With DFT (r2SCAN), we obtain for TiMoSi [P4/nmm, #129] a lowest zone-center optical phonon frequency (negative if imaginary) of 141.5 cm-1.
With hybrid DFT (HSE06), we obtain for a scandium–fluorine defect pair (Sc_Ga–F_i) in wurtzite GaN (remark: Sc_Ga–F_i(+1) can rearrange into a lower defect; Sc_Ga–F_i can rearrange into a lower defect; the host may rearrange around Sc_Ga–F_i(+1)) a total magnetic moment in charge state +1 of 0 μB.
With r2SCAN+rVV10 shifted to the HSE06 gap, we obtain for Rb2ZnSe2 [Ibam, #72] an a-axis refractive index at 589 nm of 2.11, a refractive index along the b axis at 589 nm of 2.12 and a c-axis refractive index at 589 nm of 2.20.
With DFT (r2SCAN), we obtain for half-Heusler TbPtSb a static k value of 19.3.
Calculations on Li2Te2O5 [P21/c, #14] with r2SCAN+rVV10 yield a CB effective mass me* at 19° from the a* direction of 2.3 m0, an effective mass of electrons at an angle of 19° to the crystallographic c axis of 3.7 m0 and an electron effective mass along the b axis of 5.6 m0.
Calculations on Fe2Sn [Pnma, #62] with DFT (r2SCAN) yield a Fe 3d partial density of states at the Fermi level per eV per Fe atom of 0.86, a Sn 5s partial density of states at the Fermi level per eV per Sn atom of 0.066 and a Sn 5p partial density of states at the Fermi level per eV per Sn atom of 0.28.
With r2SCAN+rVV10, we obtain for Cs2MoSe4 [Pnma, #62] a Cs 5p electron count per atom (filled states) of 6.0, a mean energy of the filled cesium 5p states measured from the valence band edge of -7.68 eV, a Mo 4d electron count per atom (filled states) of 5.0, a Se 4p electron count per atom (filled states) of 4.6 and a mean energy of the filled selenium 4p states measured from the valence band edge of -1.69 eV.
With r2SCAN+rVV10, we obtain for CaMgBi2 [I4/mmm, #139] a size of the Mg NMR quadrupolar coupling CQ of 0.514 MHz and a highest ν_NQR(Mg) of 0.154 MHz.
With r2SCAN+rVV10, we obtain for BaGe2S5 [Fd-3m] a size of the Ge NMR quadrupolar coupling CQ of 24.1 MHz and a highest ν_NQR(Ge) of 4.01 MHz.
Calculations on an amorphous Zr0.7Si0.3O2/GaN gate stack with r2SCAN with hybrid band edges (remark: a learned potential made the glass; this method failed a lab check: barrier for electrons) yield a conduction band offset (insulator relative to the semiconductor) of 1.963 eV.
Calculations on MgGa2Se4 [I-4, #82] with r2SCAN+rVV10 yield a first-order pressure coefficient of the electronic gap of 75.2 meV/GPa, a theoretical dE_g/d ln V of -3.03 eV, a theoretical hydrostatic deformation potential of the lowest direct gap (dE/d ln V) of -3.28 eV and a bulk modulus B of 40.3 GPa.
With HSEsol, we obtain for CrReFeAl [Pmmm, #47] a density of states within about 0.4 eV of the Fermi energy of 0.381 states/eV per atom and a highest zone-center phonon frequency of the computed cell of 465.8 cm-1.
Calculations on Gd3ScO6 [R-3, #148] with DFT (r2SCAN) yield a mean phonon frequency ⟨ω⟩ for Gd atoms of 145 cm-1, a mean phonon frequency ⟨ω⟩ for Sc atoms of 283 cm-1 and a mean phonon frequency ⟨ω⟩ for O atoms of 394 cm-1.
Calculations on Fr2CuCl5 [I4mm, #107] with r2SCAN+rVV10 yield an electron effective mass m* of 7.80 m0.
With hybrid DFT (HSE06), we obtain for La migration by the interstitial mechanism in SnO [P4/nmm] (tetragonal, charge +3) (remark: In r2SCAN a form with the displaced host atom further from the guest, or the host further rearranged, lies up to 0.3 eV below the lowest compact form) a (0 0 1) in-plane migration barrier of 1.54 eV.
With DFT (r2SCAN), we obtain for La5Pt2Ag [I4/mcm, #140] a spontaneous magnetization of 0.060 T and a P(EF) of -1 %.
Calculations on ScCu2Si3 [C2/m, #12] with DFT (r2SCAN) yield a bare plasma frequency ωpl of 3.66 eV, a root-mean-square Fermi velocity of 5.90 ×10⁵ m/s, an interconnect figure of merit ρλ of 23.5 ×10⁻¹⁶ Ω m², a minimum plasma energy ħω_p of 2.58 eV, a maximum plasma frequency of 4.27 eV and a ρλ product along the best axis of 18.7 ×10⁻¹⁶ Ω m².
With DFT (r2SCAN), we obtain for HfCoPtIn [F-43m, #216] a magnitude of the Co spin magnetic moment with spin-orbit coupling of 1.74 μB.
With DFT (PBEsol), we obtain for MgPbF6 [Fm-3m] an electron effective mass m* of 0.60 m0.
With r2SCAN+rVV10, we obtain for Hf2SbSe2 [R-3m, #166] a bandwidth of hyperbolic dispersion of 0.20 eV and an avg. Im ε_inter for λ from 800 to 2500 nm of 15.
Calculations on Ti2Co3Al2 [R3m, #160] with vdW-DF-cx (remark: doubtful) yield a net spin moment of 0.08 μ_B/atom.
With DFT (r2SCAN), we obtain for a neutral C vacancy in MgB2C2 [Cmce] (site 8f at 0 0.08 0.77, C-rich) a formation enthalpy of 3.85 eV.
Calculations on C5P4 [R3c, #161] (at 0.5 GPa) with HSE06+D3(BJ) yield a mean atomic volume of 19.5 Å³/atom.
Calculations on Rb2NaNbS4 [P-1, #2] with r2SCAN+rVV10 shifted to the HSE06 gap yield an energy at which direct absorption first reaches 1 per micrometre of 3.38 eV, a theoretical absorption onset relative to the band gap of 0.27 eV, an energy at which direct absorption first reaches 10 per micrometre of 3.52 eV, a direct absorption coefficient at 589 nm of 0.00 per μm and a theoretical maximum power conversion efficiency of a 0.5 μm thick solar cell from direct absorption of 1.7 %.